DFT results

DFT (PBEsol) gives B2 MoW (Pm-3m, cubic) a bulk modulus B_0 of 304 GPa.